Simulation summary

Q: What does PET-OMat-S (machine-learned potential) give for Sn2Si7C [R3m]?
A: The lowest zone-center optical phonon frequency (negative if imaginary) is 50.44 cm⁻¹.